1. CoPd₂Se₄ (C2/m, monoclinic): HSE06 calculated band gap Eg 0.00 eV
2. MgAu2Al2 (Pmmn): r2SCAN bare intraband plasma frequency ħω_p 6.62 eV, lowest bare plasma energy over all polarisations 4.94 eV, lowest volume plasmon energy Ep 14.38 eV, plasmonic quality factor −ε1/ε2 at 633 nm 0.33, solar energy absorption of an opaque layer 33 %, VLT (10 nm film) 25 %
3. Mg₂NiO₃ (Immm, orthorhombic): PBEsol+U wavenumber of the highest-lying longitudinal polar phonon 657 cm^-1
4. FeRh₄Zn₂Ge (P4/mmm, tetragonal): r2SCAN ε1 at 633 nm 6.3, absorptive part ε2 of the complex permittivity for 633 nm light 25
5. AcInO₃ (Pnma, orthorhombic): r2SCAN energy above hull (E_hull) 0.0 meV atom⁻¹, E_coh per atom 5.68 eV/atom, theoretical density 8.79 g/cm³, formation energy E_f calculated with spin–orbit coupling (SOC) -2.786 eV/atom
6. FePbF6 (R-3): LDA D(E) averaged from about 0.2 eV below to about 0.2 eV above EF 0.250 states/eV per atom, spin polarisation in the vicinity of the Fermi level 99.91 %, maximum local spin moment 3.357 μ_B
7. aluminum tantalate (Pnc2, orthorhombic): HSE06 calculated band gap Eg 5.28 eV
8. Hf₂PdAl₂ (P4/mbm, tetragonal): r2SCAN lightness (L*) 77, color coordinate a* 0.00, b* -1, CIE 1976 a,b chroma 1
9. t-aluminum fluoride: r2SCAN stiffness coefficient c11 233 GPa, stiffness coefficient c12 58.5 GPa, stiffness coefficient c13 62.7 GPa, stiffness coefficient c33 224 GPa, stiffness coefficient c44 73.0 GPa, stiffness coefficient c66 74.6 GPa
10. indium oxide (C2/m, monoclinic), constrained to the Gd₂O₃ lattice: HSE06 calculated lowest direct band-gap energy E_dir 1.379 eV; vs experiment: unstrained In2O3 (cubic, Ia-3): band gap = 2.8 eV
11. CuRuBr₆ (C2/m, monoclinic): LDA D(E) averaged from about 0.2 eV below to about 0.2 eV above EF 0.994 states/eV per atom, spin polarisation in the vicinity of the Fermi level -15.95 %, maximum local spin moment 0.752 μ_B
12. Ca2PdPt2 (Immm): r2SCAN bulk resistivity at room temperature 17.0 μΩ-cm
13. Al₁₉CrO₃₀ (P1, triclinic): r2SCAN+U shifted to the HSE06 gap refractive index in the long-wavelength limit 1.72, electronic part of the relative permittivity (εel) 2.95, RI at 589 nm 1.73, birefringence Δn at long wavelengths 0.010, birefringence (λ = 589 nm) 0.011, Abbe number Vd 86
14. TiS2 (I4/m): r2SCAN hole effective mass in the ab plane 0.85 m_e, m*h,∥c 0.16 m_e
15. HgCdAsBr (Pmma): r2SCAN+rVV10 Hg 5d orbital occupancy per atom 9.9, mercury 5d band centre (filled states only, valence band top at zero) -6.13 eV, Cd 4d orbital occupancy per atom 10, cadmium 4d band centre (filled states only, valence band top at zero) -8.00 eV, As 4s orbital occupancy per atom 1.8, arsenic 4s band centre (filled states only, valence band top at zero) -10.10 eV
16. KAg₂PCl₆ (R3, rhombohedral), ε_biax = +1% in the (0001) plane: HSE06 V/N 32.0 Å³/atom
17. Hg2GeI6 (C2/m): r2SCAN+rVV10 calculated minimum direct band gap 1.99 eV, calculated band gap with SOC 1.70 eV
18. Mg₆VO₈ (Fm3̄m, cubic): r2SCAN+U abs(CQ) for V 13.2 MHz, max. NQR freq. (V) 2.81 MHz
19. BaCa₂O₃ (P3̄m1, trigonal): r2SCAN bulk elastic modulus 98 GPa
20. Rh₂MnIn (P4/mmm, tetragonal): r2SCAN m(Rh) 0.37 μ_B, m(Mn) 3.97 μ_B
21. ErCuSb₂ (P4/nmm, tetragonal): r2SCAN ωp 5.2 eV, Fermi-surface rms of the electron group velocity 0.87 ×10⁶ m/s, density of states at the Fermi level for both spins 0.30 per eV per atom, EPC constant λ 0.42, transport electron-phonon coupling constant 0.47, λtr-weighted median phonon energy 12 meV
22. Sr₃PtAl₃Ge₂ (P6̄2m, hexagonal): r2SCAN lightness (L*) 78, color coordinate a* -3, b* 8, CIE 1976 a,b chroma 8
23. HfTaAu (P4/nmm, tetragonal): PBEsol D(E) averaged from about 0.2 eV below to about 0.2 eV above EF 0.774 states/eV per atom, Voigt–Reuss–Hill shear modulus 68.61 GPa, aggregate Young's modulus Y (VRH) 181.6 GPa, C11 225.3 GPa, C12 135.5 GPa, C13 140.9 GPa
24. Pb₂FeIrO₈ (Cmmm, orthorhombic): r2SCAN EFG Vzz (Pb) 8.37 ×10²¹ V/m², (Vxx − Vyy)/Vzz at the Pb site 0.13, EFG Vzz (Fe) 8.56 ×10²¹ V/m², (Vxx − Vyy)/Vzz at the Fe site 0.82